DFT results

| Compound | Symmetry | System | Functional | Remark | Result |
|---|---|---|---|---|---|
| ScGeTe3 | P2_1/m | - | r²SCAN+rVV10 | - | plasma frequency 2.06 eV; rms Fermi velocity 3.07 ×10⁵ m/s; resistivity times mean free path 37.8 ×10⁻¹⁶ Ω m²; lowest plasma frequency 1.42 eV; highest plasma frequency 2.67 eV; resistivity times mean free path along best axis 24.8 ×10⁻¹⁶ Ω m² |
| rhombohedral lanthanum aluminium oxide | R-3c | Sr_La–N_O pair | HSE06 hybrid DFT | the host may rearrange around N_O–Sr_La(+1); the host may rearrange around N_O(+2) | binding energy (positive if they attract) (N_O(+2) + Sr_La(-1) → N_O–Sr_La(+1)) 0.45 eV |
| C-type vanadium(III) metaphosphate | - | - | r²SCAN+U | - | Curie temperature 3.3 K; mean field temperature 5.9 K; Curie Weiss temperature 5.5 K; magnon bandwidth 3.2 meV; spin wave stiffness 4.4 meV Å²; exchange stiffness 0.02 pJ/m |
| Bi4Pt2Rh | C2/m | - | r2SCAN meta-GGA | - | nearest neighbours (Pt–Bi) 2.77 Å; nearest neighbours (Rh–Bi) 2.77 Å |